crystal & space group & functional & remark & net moment [μB/formula unit] \\
\hline
tetragonal UPtGa₅ & P4/mmm & DFT (r2SCAN) & doubtful; other calculations of this phase find no net moment & 1.09 \\
monoclinic KPt₂Bi₂ & P2₁/m & r2SCAN+rVV10 & - & 0.00 \\
rhombohedral Ga₃Al₃O₆N₂ & R3̄m & DFT (r2SCAN) & - & 0.00 \\
trigonal Mg₁₅V₂O₁₈ & P3̄1m & hybrid DFT (HSE06) & - & 0.00 \\
TmPdGe & Imm2 & DFT (PBE) & 4f moments left out & 0.00 \\
Ba2Ir2S5 & Pca21 & DFT (r2SCAN) & - & 0.00 \\
antifluorite Na₂O & - & DFT (r2SCAN) & - & 0.00 \\
rhombohedral Ag₂MnWO₆ & R3 & LDA+U & another spin order may be lower & 3.0 \\
cubic ZrNi₄Ag & F4̄3m & DFT (r2SCAN) & - & 0.00 \\
MoMn2Ga & Fm-3m & BEEF-vdW & doubtful & 4.86 \\
monoclinic Co₂NiIr₂Al₅ & Cm & DFT (PBEsol) & another spin order may be lower & 0.94 \\
cubic Li₂AgSn & F4̄3m & DFT (r2SCAN) & - & 0.00 \\
K2RuCl4Br2 & I4/mmm & hybrid DFT (HSE06) & another spin order may be lower & 2.00 \\
tetragonal BaCuGa₃ & I4mm & DFT (r2SCAN) & - & 0.00 \\
monoclinic Ta₂TiVO₈ & Cm & DFT-LDA & another spin order may be lower & 2.36 \\
rhombohedral Mg(OH)Cl & R3m & DFT (r2SCAN) & - & 0.00 \\
L12 FePd₃ & Pm3̄m & DFT (r2SCAN) & - & 4.43 \\
La4SbO3SeF & P2 & DFT (r2SCAN) & - & 0.00 \\
YHfTe4 & P2/m & r2SCAN+rVV10 & - & 0.00 \\
trigonal TiV₂CN₂ & P3m1 & hybrid DFT (HSE06) & another spin order may be lower & 1.92 \\
trigonal MgZrCl₆ & P3̄1c & r2SCAN+rVV10 & - & 0.00 \\
monoclinic SrIrF₇ & C2/m & DFT (r2SCAN) & - & 0.00 \\
monoclinic Hf₉N₁₀ & C2/m & DFT (r2SCAN) & - & 0.00 \\
cubic LiSrAs & P2₁3 & DFT (r2SCAN) & - & 0.00 \\